Calculated properties

## B–K–Si–O glass (27.5 at.% B, 7.5 at.% K, 6.7 at.% Si and 58.3 at.% O)
r2SCAN+rVV10 results
remark: a learned potential made the glass
S$_{vib}$(300 K): 1.85 k_B per atom
vibrational zero-point energy: 115 meV/atom

## AsSe glass (atomic ratio As:Se = 41:59)
r2SCAN+rVV10 results
remark: a learned potential made the glass
S$_{vib}$(300 K): 5.04 k_B per atom
vibrational zero-point energy: 26.1 meV/atom

## BN:H glass (46 at.% B, 27 at.% N and 27 at.% H, 2.363 g/cc)
r2SCAN+rVV10 results
remark: a learned potential made the glass; the glass is under strong stress
S$_{vib}$(300 K): 0.641 k_B per atom
vibrational zero-point energy: 185 meV/atom

## GePTeSe glass (atomic ratio Ge:P:Te:Se = 42:8:19:31)
r2SCAN+rVV10 results
remark: a learned potential made the glass
S$_{vib}$(300 K): 4.90 k_B per atom
vibrational zero-point energy: 26.8 meV/atom

## Al–La–O glass (26 at.% Al, 14 at.% La and 60 at.% O)
r2SCAN+rVV10 results
remark: a learned potential made the glass
S$_{vib}$(300 K): 2.16 k_B per atom
vibrational zero-point energy: 76.7 meV/atom

## glassy LaTiCaW (atomic ratio La:Ti:Ca:W = 44:26:24:6)
DFT-r2SCAN results
remark: a learned potential made the glass; the alloy has partly unmixed
S$_{vib}$(300 K): 5.57 k_B per atom
vibrational zero-point energy: 20.3 meV/atom

## Ta–Ge–O glass (18.5 at.% Ta, 11.8 at.% Ge and 69.7 at.% O)
r2SCAN+rVV10 results
remark: a learned potential made the glass
S$_{vib}$(300 K): 2.38 k_B per atom
vibrational zero-point energy: 74.6 meV/atom

## Al–Hf–Sr–Y–O glass (15.5 at.% Al, 9.9 at.% Hf, 8.3 at.% Sr, 6 at.% Y and 60.3 at.% O)
r2SCAN+rVV10 results
remark: a learned potential made the glass
S$_{vib}$(300 K): 2.33 k_B per atom
vibrational zero-point energy: 71.7 meV/atom

## GeAsTe glass (atomic ratio Ge:As:Te = 38:23:39)
r2SCAN+rVV10 results
remark: a learned potential made the glass
S$_{vib}$(300 K): 5.15 k_B per atom
vibrational zero-point energy: 23.7 meV/atom

## In–Zn–Zr–O glass (19.2 at.% In, 10.4 at.% Zn, 10.4 at.% Zr and 60 at.% O)
r2SCAN+rVV10 results
remark: a learned potential made the glass
S$_{vib}$(300 K): 2.66 k_B per atom
vibrational zero-point energy: 60.9 meV/atom

## Ta–Si–Ti–O glass (15.4 at.% Ta, 13.2 at.% Si, 2.2 at.% Ti and 69.2 at.% O)
r2SCAN+rVV10 results
remark: a learned potential made the glass
S$_{vib}$(300 K): 2.13 k_B per atom
vibrational zero-point energy: 85.1 meV/atom

## AsTe glass (atomic ratio As:Te = 42:58)
r2SCAN+rVV10 results
remark: a learned potential made the glass
S$_{vib}$(300 K): 5.64 k_B per atom
vibrational zero-point energy: 20.8 meV/atom